Simulation summary

compound & space group & theory & result \\
\hline
Ruddlesden-Popper Sr$_{2}$HfO$_{4}$ & - & DFT (PBE) & conventional cell volume 216.9 Å³; number of formula units Z 2 \\
FeNi & #166 & DFT (r2SCAN) & conventional cell volume (hexagonal axes) 67.10 Å³; number of atoms in the cell 6 \\
PdInTe2 & P-3m1 & r2SCAN+rVV10 & conventional cell volume (Z = 2) 236.5 Å³; volume per atom 29.56 Å³ \\
silver selenogallate & #156 & DFT (r2SCAN) & conventional cell volume 101.5 Å³; number of atoms in the cell 4; volume per atom 25.38 Å³ \\
Ba$_{2}$GaSe$_{3}$ & #64 & DFT (r2SCAN) & conventional cell volume (Z = 8) 1679 Å³ \\
Li$_{2}$Fe$_{3}$SbO$_{8}$ & #9 & PBE+U & conventional cell volume (Z = 4) 605.9 Å³ \\
RhAgCu$_{4}$ & #216 & PET-MAD-S 1.6 (machine-learned potential) & conventional cell volume 306.9 Å³; number of formula units Z 4; volume per atom 12.79 Å³ \\
LiSrBi & Pnma & HSEsol & conventional cell volume 336.5 Å³; number of formula units Z 4; volume per atom 28.04 Å³ \\
Mg$_{4}$Mn$_{3}$S$_{6}$Se & #160 & SevenNet-0 (machine-learned potential) & conventional cell volume (hexagonal axes) 977.1 Å³; number of formula units Z 3 \\
Ba$_{2}$CaPbO & #123 & SevenNet-l3i5 (machine-learned potential) & conventional cell volume (5 atoms) 159.1 Å³ \\
TaIr$_{2}$Ga & #123 & DFT (PBEsol) & conventional cell volume (4 atoms) 58.58 Å³ \\
orthorhombic platinum monosilicide & #62 & DFT (PBEsol) & conventional cell volume 119.1 Å³; number of atoms in the cell 8 \\
HfCu$_{3}$ & #221 & rMS-RPBEl & conventional cell volume (Z = 1) 58.07 Å³ \\
ZrWP2O2 & Cm & DFT (PBE) & conventional cell volume 454.3 Å³; number of atoms in the cell 24 \\
pyrite-type iridium ditelluride & - & PET-MAD-S 1.6 (machine-learned potential) & conventional cell volume (12 atoms) 278.0 Å³; volume per atom 23.17 Å³ \\
AsSe & Fm-3m & DFT (r2SCAN) & conventional cell volume (8 atoms) 171.1 Å³ \\